## Cu$_{3}$RhSc$_{4}$ (Pmmm, no. 47)
r²SCAN results
ρλ along the worst axis: 10.7 ×10⁻¹⁶ Ω m²